r2SCAN with HSE06 band edges predicts that a nickel substitutional on germanium in As$_3$Be$_2$Ge$_2$P (C2, No. 5) has a zero phonon line (hole capture at charge -2) of 1.06 eV, a relaxation energy (hole capture at charge -2) of 0.12 eV, a mean phonon energy (hole capture at charge -2) of 30 meV, a lower bound on the Huang Rhys factor (hole capture at charge -2) of 3.9, a classical barrier to nonradiative capture (hole capture at charge -2) of 1.87 eV and an emission peak if radiative (hole capture at charge -2) of 0.94 eV.